{"compound": "Sr6Mg2(CO4)(BO3)4", "space_group": "Fd-3", "method": "r2SCAN", "volume of the conventional unit cell (232 atoms) [Å³]": 3000}